First-principles data

Compound; Space group; Method; Result
HfCoSn; P-62m, #189; r²SCAN; "maximum spin moment within an atomic sphere 1.24 μB; splitting between spin-up and spin-down bands averaged over the top 1 eV of filled states 0.010 eV; mean spin-splitting energy over the first 1 eV of the unoccupied bands 0.016 eV; largest transport spin polarization 0.0 %; energy of the most stable non-altermagnetic spin configuration with respect to the most stable altermagnetic one 24 meV per magnetic atom"
KSrCuF6; P312, #149; r²SCAN; maximum spin moment within an atomic sphere 1.23 μB
La5Fe2Te2; Cmce, #64; r2SCAN+rVV10; "maximum spin moment within an atomic sphere 2.73 μB; energy of the most stable non-altermagnetic spin configuration with respect to the most stable altermagnetic one -60 meV per magnetic atom"
C4H8CuO6; P-1; r2SCAN+rVV10; maximum spin moment within an atomic sphere 0.67 μB
Ba4LaCrTi4O15; Cmmm, #65; r2SCAN+U; maximum spin moment within an atomic sphere 2.37 μB
TlFeW2O8; P-3m1; r2SCAN+U; maximum spin moment within an atomic sphere 4.07 μB
MgCoF4; I41md, #109; r2SCAN+U; "maximum spin moment within an atomic sphere 2.64 μB; splitting between spin-up and spin-down bands averaged over the top 1 eV of filled states 0.034 eV; mean spin-splitting energy over the first 1 eV of the unoccupied bands 0.014 eV; energy of the most stable non-altermagnetic spin configuration with respect to the most stable altermagnetic one 0.5 meV per magnetic atom"
Cu2O2F; C2/c, #15; r²SCAN; "maximum spin moment within an atomic sphere 0.24 μB; energy of the most stable non-altermagnetic spin configuration with respect to the most stable altermagnetic one -3.7 meV per magnetic atom"
CaMo(PO4)2; C2/m, #12; r2SCAN+U; maximum spin moment within an atomic sphere 1.10 μB
Cm6WO12; R-3, #148; r²SCAN; maximum spin moment within an atomic sphere 6.29 μB
ZrFe2GeC; Cmcm, #63; r²SCAN; "maximum spin moment within an atomic sphere 1.94 μB; energy of the most stable non-altermagnetic spin configuration with respect to the most stable altermagnetic one -95 meV per magnetic atom"
Y2CrN3; Immm, #71; r²SCAN; maximum spin moment within an atomic sphere 1.91 μB
Mn2Al5; P63/mmc, #194; r²SCAN; "maximum spin moment within an atomic sphere 2.51 μB; energy of the most stable non-altermagnetic spin configuration with respect to the most stable altermagnetic one -135 meV per magnetic atom"
La4MnOSe6; P63mc; r²SCAN; "maximum spin moment within an atomic sphere 4.35 μB; splitting between spin-up and spin-down bands averaged over the top 1 eV of filled states 0.011 eV; mean spin-splitting energy over the first 1 eV of the unoccupied bands 0.003 eV; energy of the most stable non-altermagnetic spin configuration with respect to the most stable altermagnetic one 0.1 meV per magnetic atom"
V2MnAl; Immm, #71; r²SCAN; maximum spin moment within an atomic sphere 2.76 μB
Sc5Mo; Cm, #8; r²SCAN; maximum spin moment within an atomic sphere 0.23 μB
LaCo2Al; R-3m, #166; r²SCAN; maximum spin moment within an atomic sphere 1.68 μB
SrYFe2O6; Pmn21, #31; r2SCAN+U; "maximum spin moment within an atomic sphere 3.71 μB; energy of the most stable non-altermagnetic spin configuration with respect to the most stable altermagnetic one -27 meV per magnetic atom"
Mo2Co3Rh3; Pm; r²SCAN; maximum spin moment within an atomic sphere 1.64 μB
Tl3CrS3; P21/m; r2SCAN+rVV10; maximum spin moment within an atomic sphere 2.79 μB
HfCoPdAl; F-43m; r²SCAN; maximum spin moment within an atomic sphere 1.59 μB
SrCo(PO4)2; C2/m, #12; r2SCAN+U; maximum spin moment within an atomic sphere 0.77 μB
Sr2Cu(AsO4)2; C2/m, #12; r2SCAN+U; maximum spin moment within an atomic sphere 0.71 μB
Mn2OF3; Cmcm; r2SCAN+U; "maximum spin moment within an atomic sphere 4.02 μB; energy of the most stable non-altermagnetic spin configuration with respect to the most stable altermagnetic one -20 meV per magnetic atom"